Calculated properties

Compound; Symmetry; System; Method; Strain normal to the (0001) plane [%]
GeSn9; R3m; +1.5% equibiaxial strain in (0001); r2SCAN; -0.715